Simulation summary

Compound  Space group  Theory  Result
CoOSc₂  R3̄m, #166  SOGGA  unit-cell volume (hexagonal axes) 158.4 Å³; number of formula units Z 3
GeTi  P2₁3, #198  PET-OMAD-S (machine-learned potential)  unit cell volume (8 atoms) 126.4 Å³; volume per atom 15.80 Å³
Bi4S2SeTe3  Imm2  PBEsol  conventional cell volume 591.4 Å³; number of atoms in the cell 20
Se₃Zr  P2₁/m, #11  GFN1-xTB (tight binding)  volume of the conventional unit cell (Z = 2) 176.0 Å³
MoS₈SnTi₂  C2/m, #12  PET-MAD-S 1.6 (machine-learned potential)  cell volume (Z = 2) 497.8 Å³; volume per atom 20.74 Å³
Am2Sn2O7  Fd-3m  r²SCAN  volume of the unit cell 1181 Å³; number of formula units Z 8; volume per atom 13.42 Å³
CuErO₈W₂  P1̄, #2  HSE06  unit-cell volume 154.0 Å³; number of formula units Z 1; volume per atom 12.83 Å³
C₂Nb₂Ta  C2/c, #15  BEEF-vdW  unit cell volume 262.3 Å³; number of formula units Z 4
H₇K₃Pd₃  Pmmm, #47  r2SCAN+rVV10  unit cell volume 171.3 Å³; number of formula units Z 1
Y2Ir3Al  R-3m  r²SCAN  cell volume (hexagonal axes) 320.8 Å³; number of formula units Z 3
TaNb3Si4C8  I-4m2  PET-OMat-S (machine-learned potential)  cell volume 399.0 Å³; number of atoms in the cell 32; volume per atom 12.47 Å³
F₄₈InSn₇Ti₈  Cmmm, #65  r²SCAN  conventional cell volume (256 atoms) 4810 Å³
K₂Nb₂O₉W  Cm, #8  r²SCAN  unit cell volume (28 atoms) 376.0 Å³; volume per atom 13.43 Å³
BGaN₂  R3m, #160  r²SCAN  unit-cell volume (hexagonal axes, Z = 3) 103.7 Å³; volume per atom 8.640 Å³
CdSb2H4F16  P-1  r2SCAN+rVV10  conventional cell volume 276.2 Å³; number of formula units Z 1
C₆H₅ClN₂  P1̄, #2  r2SCAN+D4  conventional cell volume 319.7 Å³; number of atoms in the cell 28
LiMgN  I4̄, #82  r²SCAN  conventional cell volume 309.9 Å³; number of atoms in the cell 30; volume per atom 10.33 Å³
Al₁₂FMg₁₆  Cm, #8  r²SCAN  unit-cell volume 1146 Å³; number of atoms in the cell 58
BiCu₄In  F4̄3m, #216  PBEsol  unit-cell volume (24 atoms) 376.8 Å³
cubic BiK₃  -  PBE+D3  unit-cell volume 638.9 Å³; number of formula units Z 4
Zr2TaS6  C2/m  r2SCAN+rVV10  unit cell volume (Z = 2) 388.2 Å³
ISSb  Pnma, #62  PET-OMat-S+D3(BJ) (machine-learned potential)  unit cell volume 346.6 Å³; number of formula units Z 4
Be₈GaTe₁₂Zn₃  P1, #1  r2SCANh  cell volume 1181 Å³; number of formula units Z 2
AsGa₃InN₃  Cm, #8  PET-OMAD-S (machine-learned potential)  cell volume (Z = 2) 234.1 Å³
CoIn3Ni4  P4/mmm  r²SCAN  unit cell volume (8 atoms) 113.2 Å³; volume per atom 14.15 Å³
Al₂B₄N₅Sb  P3̄m1, #164  PBE+D3(BJ)  unit cell volume (12 atoms) 146.8 Å³; volume per atom 12.23 Å³
β-Al₂Ca₃N₄  -  HSE06  volume of the unit cell 476.3 Å³; number of formula units Z 4
K2Zn4Mn2Si4O15  Imm2  r2SCAN+U  conventional cell volume (54 atoms) 740.3 Å³
BGaInN₃  P3m1, #156  PBE  volume of the conventional unit cell (6 atoms) 66.68 Å³
AsCuGeTe  I2₁2₁2₁, #24  r2SCAN+rVV10  volume of the unit cell 383.7 Å³; number of atoms in the cell 16
S₆Sn₂Zr  C2/m, #12  LDA  cell volume V (Z = 2) 387.6 Å³
IrSn₄  Ccce, #68  PET-MAD-S 1.6 (machine-learned potential)  unit cell volume (Z = 4) 464.0 Å³